r2SCAN meta-GGA gives orthorhombic CdBeO2 (Pbca, No. 61) a formation energy per atom of -1.97 eV/atom. r2SCAN+rVV10 predicts that monoclinic Rb3Ac2NpSe6 (C2/m, No. 12) has a formation energy per atom of -1.99 eV/atom. r2SCAN meta-GGA predicts that triclinic Mn24Co5 (P1, No. 1) has a formation energy per atom of 0.08 eV/atom. r2SCAN meta-GGA predicts that triclinic AgSeO4 (P-1, No. 2) has a formation energy per atom of -0.45 eV/atom. r2SCAN meta-GGA predicts that NaMgZnBeScSe5 (Pm) has a formation energy per atom of -1.33 eV/atom. r2SCAN meta-GGA gives monoclinic ordered Mg2In0.5Ga0.5 (C2/m, No. 12) a formation energy per atom of -0.09 eV/atom. r2SCAN meta-GGA gives La6Co2Ag (Immm) a formation energy per atom of -0.08 eV/atom. r2SCAN meta-GGA gives tetragonal Sr2CuPdO4 (P4/mmm, No. 123) a formation energy per atom of -1.88 eV/atom. PET-OMat-S (machine-learned potential) predicts that tetragonal Ca2ZnSn (P4/mmm, No. 123) has a formation energy per atom of -0.47 eV/atom. r2SCAN meta-GGA predicts that a random solid solution of Co0.733Fe0.267Ti2S4 (C2/m, No. 12) has a formation energy per atom of -1.34 eV/atom. r2SCAN meta-GGA predicts that cubic Nb6MnAl (Pm-3, No. 200) has a formation energy per atom of -0.14 eV/atom. r2SCAN+U gives karrooite (magnesium dititanate) a formation energy per atom of -3.27 eV/atom. When MgTi2O5 (Cmcm) is measured, the formation enthalpy is -2509.3 kJ/mol (298 K, solution calorimetry). r2SCAN+rVV10 gives tetragonal Mg2SnSiAs4 (I-4, No. 82) a formation energy per atom of -0.40 eV/atom. r2SCAN+rVV10 gives rhombohedral Mg4ZnS2Te3 (R3m, No. 160) a formation energy per atom of -1.14 eV/atom. r2SCAN meta-GGA gives hexagonal LaZr3N4 (P63/mmc, No. 194) a formation energy per atom of -1.83 eV/atom. r2SCAN meta-GGA gives hexagonal Ti4GeN3 (P63/mmc, No. 194) a formation energy per atom of -1.62 eV/atom.